DFT results

Task: estimate the r²SCAN+rVV10 result for Pd(001) on MgCO3(10−14) (calcite structure).
Answer: equilibrium interfacial distance d$_{0}$ 2.17 Å

Task: estimate the r²SCAN+rVV10 result for K (110) deposited on ZrO$_{2}$ (110) (polar orthorhombic hafnia type).
Answer: equilibrium interfacial distance d$_{0}$ 2.07 Å

Task: estimate the r²SCAN+rVV10 result for Ag(111) on BaO(001) (rock salt structure).
Answer: equilibrium interfacial distance d$_{0}$ 2.99 Å

Q: What does r²SCAN+rVV10 give for Fe (110) deposited on rock salt-structured CaO (001)?
A: The equilibrium interfacial distance d$_{0}$ is 2.45 Å.

Task: estimate the r²SCAN+rVV10 result for Ir (111) deposited on thortveitite-structured Y$_{2}$Si$_{2}$O$_{7}$ (111).
Answer: equilibrium interfacial distance d$_{0}$ 1.99 Å

Q: What does r²SCAN+rVV10 give for Al$_{3}$Sc (111) deposited on rock salt-structured CaO (001)?
A: The equilibrium interfacial distance d$_{0}$ is 2.50 Å.

Q: What does r²SCAN+rVV10 give for Cd (0001) deposited on ZrO$_{2}$ ($\bar{1}$11) (baddeleyite type)?
A: The equilibrium interfacial distance d$_{0}$ is 2.44 Å.

Task: estimate the r²SCAN+rVV10 result for Mo (110) deposited on bixbyite-structured Sc$_{2}$O$_{3}$ (110).
Answer: equilibrium interfacial distance d$_{0}$ 1.78 Å

Task: estimate the r²SCAN+rVV10 result for Ru(0001) on Ca-ended CaZrO3(010) (orthorhombic perovskite structure).
Answer: equilibrium interfacial distance d$_{0}$ 2.31 Å

Task: estimate the r²SCAN+rVV10 result for Rh (001) deposited on zircon-structured YVO$_{4}$ (100).
Answer: equilibrium interfacial distance d$_{0}$ 1.57 Å